First-principles data

Q: What does PBEsol give for Nb₃SbO₁₀ [Cm]?
A: The unit cell volume is 394.8 Å³, the number of atoms in the cell is 28 and the volume per atom is 14.10 Å³.

Task: estimate the r²SCAN result for FrRbK₂Br₄ [P2/m].
Answer: unit cell volume 330.0 Å³ and number of atoms in the cell 8

Task: estimate the PET-OMAD-S (machine-learned potential) result for YAg2Al [Fm-3m].
Answer: unit-cell volume 305.9 Å³, number of formula units Z 4 and volume per atom 19.12 Å³

Q: What does PET-OMAD-S (machine-learned potential) give for CaGa₂Se₂Te₂ [Cccm]?
A: The unit cell volume is 768.0 Å³ and the number of atoms in the cell is 28.

Q: What does PBE give for Ta₂VC₃ [Immm]?
A: The cell volume is 127.3 Å³, the number of atoms in the cell is 12 and the volume per atom is 10.61 Å³.

Task: estimate the HSE06 result for La₆Pd₃PtGe₄ [C2].
Answer: unit cell volume (Z = 2) 713.9 Å³ and volume per atom 25.50 Å³

Task: estimate the r²SCAN+rVV10 result for beta-GaSe [P6₃/mmc].
Answer: unit cell volume 197.2 Å³, number of formula units Z 4 and volume per atom 24.65 Å³

Q: What does r²SCAN give for SrPt₂Si₂ [P4/nmm]?
A: The volume of the conventional unit cell (10 atoms) is 183.3 Å³ and the volume per atom is 18.33 Å³.

Task: estimate the PET-OMAD-S (machine-learned potential) result for CuAu-ordered GaAlN₂ [P4̄m2].
Answer: cell volume (4 atoms) 43.72 Å³

Q: What does r²SCAN give for In [R3̄m]?
A: The volume of the unit cell (hexagonal axes, 3 atoms) is 79.90 Å³ and the volume per atom is 26.63 Å³.

Q: What does EAM (force field) give for face-centered cubic Ta?
A: The unit cell volume is 73.30 Å³ and the number of atoms in the cell is 4.

Q: What does r²SCAN+rVV10 give for PbAsSe [Pnna]?
A: The cell volume (24 atoms) is 696.2 Å³.